Calculated properties

Eu6PoO12 (R-3) by r2SCAN => effective valence band density of states (300 K) 3e+20 cm⁻³, valence-band separation E<sub>v1</sub> − E<sub>v2</sub> within the VBM spin channel 0.03 eV, magnitude of the VBM offset between spin channels 1.25 eV
C10H16Cu3N10Zn (P-1) by r2SCAN+rVV10 => effective valence band density of states (300 K) 5.7e+20 cm⁻³, valence-band separation E<sub>v1</sub> − E<sub>v2</sub> within the VBM spin channel 0.27 eV, magnitude of the VBM offset between spin channels 0.38 eV
Gd2V2O7 (C2) by r2SCAN+U => effective valence band density of states (300 K) 1.3e+20 cm⁻³, valence-band separation E<sub>v1</sub> − E<sub>v2</sub> within the VBM spin channel 0.04 eV, magnitude of the VBM offset between spin channels 2.59 eV
Sr<sub>4</sub>Fe<sub>3</sub>O<sub>10</sub> (P-1) by r2SCAN+U => effective valence band density of states (300 K) 8.6e+19 cm⁻³, valence-band separation E<sub>v1</sub> − E<sub>v2</sub> within the VBM spin channel 0.02 eV, magnitude of the VBM offset between spin channels 0.59 eV
RbNaPuBr<sub>6</sub> (P-31c) by r2SCAN+rVV10 => effective valence band density of states (300 K) 1.5e+20 cm⁻³, valence-band separation E<sub>v1</sub> − E<sub>v2</sub> within the VBM spin channel 0.00 eV, magnitude of the VBM offset between spin channels 0.39 eV
KPuGeO<sub>5</sub> (C2/c) by r2SCAN => effective valence band density of states (300 K) 1.3e+20 cm⁻³, valence-band separation E<sub>v1</sub> − E<sub>v2</sub> within the VBM spin channel 0.29 eV, magnitude of the VBM offset between spin channels 1.05 eV
La<sub>6</sub>OsO<sub>12</sub> (R-3) by r2SCAN => effective valence band density of states (300 K) 3.3e+20 cm⁻³, valence-band separation E<sub>v1</sub> − E<sub>v2</sub> within the VBM spin channel 0.00 eV, magnitude of the VBM offset between spin channels 1.16 eV
rhombohedral CrBr<sub>3</sub> by r2SCAN+U+rVV10 => effective valence band density of states (300 K) 6.2e+20 cm⁻³, valence-band separation E<sub>v1</sub> − E<sub>v2</sub> within the VBM spin channel 0.00 eV, magnitude of the VBM offset between spin channels 0.22 eV